DFT results

Mg5CdO6 (space group Amm2) | PET-MAD-S 1.6+D3(BJ) (machine-learned potential) | cell volume 279.7 Å³ | number of atoms in the cell 24 | volume per atom 11.65 Å³
PtPdSn4 (space group P4/mmm, #123) | r²SCAN | cell volume (6 atoms) 136.6 Å³ | volume per atom 22.76 Å³
rock-salt thorium monoselenide | r²SCAN | cell volume (8 atoms) 209.9 Å³
YbPO4 (space group I41/amd) | revPBE+D3 | cell volume 284.9 Å³ | number of atoms in the cell 24
vanadium diboride (VB2) (space group R-3m, #166) | PBEsol | cell volume (hexagonal axes) 147.2 Å³ | number of atoms in the cell 18
ScIn3O6 (space group P-3m1, #164) | MACE-MPA-0 (machine-learned potential) | cell volume 136.8 Å³ | number of formula units Z 1
Cs2AuSbCl6 (space group P4/mmm, #123) | PBEsol | cell volume 302.4 Å³ | number of atoms in the cell 10
CuIn3P2Te2 (space group P-4m2, #115) | r²SCAN+rVV10 | cell volume 220.6 Å³ | number of atoms in the cell 8
HfZr5N6 (space group P4/mmm) | r²SCAN | cell volume 143.8 Å³ | number of formula units Z 1
VMoSSeTe2 (space group P3m1) | PBE+D3(BJ) | cell volume (Z = 2) 250.6 Å³
SnNbSe2 (space group P-6m2, #187) | r²SCAN+rVV10 | cell volume 93.80 Å³ | number of atoms in the cell 4
Er3V9Pd2 (space group Immm) | PBE | cell volume 491.4 Å³ | number of atoms in the cell 28 | volume per atom 17.55 Å³
AgPAsI (space group Pmm2) | PBEsol | cell volume 90.88 Å³ | number of formula units Z 1
CdI2-type magnesium chloride | SevenNet-0+D3(BJ) (machine-learned potential) | cell volume 67.50 Å³ | number of formula units Z 1 | volume per atom 22.50 Å³
Nb2CAs MAX phase | BLYP | cell volume 120.9 Å³ | number of atoms in the cell 8 | volume per atom 15.12 Å³
KGaSnSe4 (space group I222) | PBE0 | cell volume (14 atoms) 461.2 Å³
H-phase Ti2AlN | r²SCAN | cell volume 104.5 Å³ | number of atoms in the cell 8
InSbSe (space group Pm) | PET-OMAD-S+D3(BJ) (machine-learned potential) | cell volume (Z = 2) 181.4 Å³
TlAlTe2 (space group I4/mcm, #140) | PBE | cell volume 520.0 Å³ | number of formula units Z 4
Mg3FeO6 (space group R-3, #148) | r²SCAN+U | cell volume (hexagonal axes) 615.6 Å³ | number of formula units Z 6
Ca4AgZn (space group P4/mmm) | LDA | cell volume (Z = 1) 166.2 Å³ | volume per atom 27.70 Å³
hcp copper (space group P6_3/mmc, #194) | SevenNet-0 (machine-learned potential) | cell volume 23.60 Å³ | number of atoms in the cell 2
TiCuAl4 (space group Cmmm, #65) | SevenNet-l3i5 (machine-learned potential) | cell volume (12 atoms) 216.0 Å³
ruthenium diselenide (RuSe2) (space group Pa-3, #205) | revPBE | cell volume 218.8 Å³ | number of formula units Z 4